DFT results

## CuRh5Al9 (R3), pressurized to 6 GPa
DFT (r2SCAN) results
relative volume change: -3.607 %